DFT results

With r2SCAN+rVV10 with HSE06 band edges, we obtain for the Pnnm InS(010)/P3̄c1 Mg₄Nb₂O₉(0001) heterojunction a valence offset (film less substrate) of -0.204 eV and a conduction offset (film less substrate) of -3.56 eV.
Calculations on SD-Li₂PO₂N with DFT (r2SCAN) yield a strongest Raman line of 688 cm-1, a strongest Raman line percent of area of 24, a strongest Raman line efficiency of 24 ×10⁻⁹ per cm per sr, a total Raman efficiency of 100 ×10⁻⁹ per cm per sr and a mean electronic permittivity of 2.85.